{"compound": "hexagonal ScPd6Si2", "space_group": "P-62m, no. 189", "method": "DFT (r2SCAN)", "density [g/cc]": 9.175, "mean nearest-neighbour (NN) spacing [Å]": 2.532, "lattice constant a [Å]": 7.109, "c [Å]": 3.059, "average Si-site bond length (11 nearest neighbors) [Å]": 2.712}
{"compound": "orthorhombic MnFe2Sn3", "space_group": "Cmmm, no. 65", "method": "DFT (r2SCAN)", "density [g/cc]": 7.74}
{"compound": "hexagonal Sc3Hf3FeBi2", "space_group": "P-62m, no. 189", "method": "DFT (r2SCAN)", "density [g/cc]": 9.29}
{"compound": "orthorhombic CaYCuSe3", "space_group": "Cmcm, no. 63", "method": "DFT (r2SCAN)", "density [g/cc]": 5.10, "formation energy ΔEcp relative to the most competing phases [meV per atom]": -6, "cohesive energy per atom [eV atom⁻¹]": 4.68}
{"compound": "tetragonal Ta2Mn", "space_group": "I4/mcm, no. 140", "method": "DFT (r2SCAN)", "density [g/cc]": 14.29, "cohesive energy per atom [eV atom⁻¹]": 6.32, "density of states at the Fermi level [per eV per atom]": 0.925}
{"compound": "amorphous As22Se78", "method": "r²SCAN+rVV10", "remark": "a learned potential made the glass", "density [g/cc]": 4.29}
{"compound": "monoclinic Sc2GeTe4", "space_group": "C2/m, no. 12", "method": "r²SCAN+rVV10", "density [g/cc]": 5.42, "formation energy ΔEcp relative to the most competing phases [meV per atom]": 52, "cohesive energy per atom [eV atom⁻¹]": 4.21}
{"compound": "Cs2SrSnI6", "space_group": "P63/mmc", "method": "DFT (r2SCAN)", "density [g/cc]": 3.86, "formation energy ΔEcp relative to the most competing phases [meV per atom]": 105, "cohesive energy per atom [eV atom⁻¹]": 2.78}